DFT results

Y5B2 in P-3m1 by r2SCAN -> density 4.07 g/cm³, energy above competing phases 282 meV/atom, cohesive energy 4.70 eV/atom, states at Fermi level 0.71 per eV per atom
amorphous Co83Nb12Ta5 alloy by r2SCAN (remark: a learned potential made the glass) -> density 9.528 g/cm³, mean coordination 12.58, mean bond length 2.588 Å, formation energy 0.070 eV/atom
TiAg2 in P4/nmm by r2SCAN -> density 8.48 g/cm³, energy above competing phases 11 meV/atom, cohesive energy 3.50 eV/atom, states at Fermi level 0.53 per eV per atom
Cs3Ga13As10 in Pm-3 by r²SCAN+rVV10 -> density 5.43 g/cm³, energy above competing phases 45 meV/atom, cohesive energy 3.19 eV/atom
Co2CrGa Heusler alloy by r2SCAN -> density 8.71 g/cm³, cohesive energy 4.00 eV/atom, states at Fermi level 0.50 per eV per atom
Sb2TeS2 in P2/c by optB86b-vdW -> density 5.18 g/cm³, energy above competing phases 125 meV/atom
Sr6Mn3RuO14 in Amm2 by r²SCAN+U -> density 5.60 g/cm³
ZnGeO2 in R3m by r2SCAN -> density 5.51 g/cm³, energy above competing phases 307 meV/atom, cohesive energy 3.99 eV/atom
Hf3Ti2SnB8 in P-6m2 by r2SCAN -> density 9.10 g/cm³, energy above competing phases 29 meV/atom, cohesive energy 6.77 eV/atom, states at Fermi level 0.13 per eV per atom
Sn5O6 in P2_1/c by r²SCAN+rVV10 -> density 6.05 g/cm³, energy above competing phases 38 meV/atom, cohesive energy 4.69 eV/atom
In2Ga3O7 in P2_1/m by r2SCAN -> density 6.40 g/cm³, energy above competing phases 84 meV/atom, cohesive energy 4.63 eV/atom
Fe3SnSi in P4/nmm by r2SCAN -> density 7.22 g/cm³, energy above competing phases 172 meV/atom, cohesive energy 4.39 eV/atom, states at Fermi level 0.57 per eV per atom
TiWN2 in Pc by r2SCAN -> density 11.03 g/cm³, cohesive energy 6.75 eV/atom
Fe6GaSi in P4/mmm by r2SCAN (remark: elastically unstable) -> density 7.65 g/cm³
BaMn2As2 in I4/mmm by r2SCAN -> density 5.64 g/cm³, energy above competing phases -183 meV/atom, cohesive energy 3.84 eV/atom
6H-Ba3Fe2TeO9 by PBEsol -> density 6.62 g/cm³, energy above competing phases 72 meV/atom